Computed values

Task: estimate the optB88-vdW result for orthorhombic Cs2NaLiTeSe (space group I212121) (remark: doubtful: it includes the strain energy of another functional's geometry).
Answer: E_mix (ref. Cs2NaLiTe2 and Cs2NaLiSe2, both P-4m2) 10.57 meV per atom